DFT results

## SrO (P63/mmc), started as wurtzite
MACE-MPA-0 (machine-learned potential) results
energy relative to the rocksalt structure: 47.06 meV/atom

## NpN (P63/mmc)
r2SCAN+SOC results
remark: doubtful: it includes the strain energy of another functional's geometry
energy relative to the rocksalt structure: 338.5 meV/atom